Simulation summary

Calculations on tetragonal calcium tungstate (P = 6 GPa) with DFT-HSE06 yield a lowest Γ-point phonon frequency excluding acoustic modes (imaginary reported as negative) of 81.19 cm⁻¹.

Calculations on SrNiPaS3 [Cmcm, No. 63] with DFT-r2SCAN yield a largest magnetic moment from the spin density integrated over an atomic sphere of 0.70 μ_B and a total energy of the lowest non-AM ordering minus that of the lowest AM ordering of -3.2 meV per magnetic atom.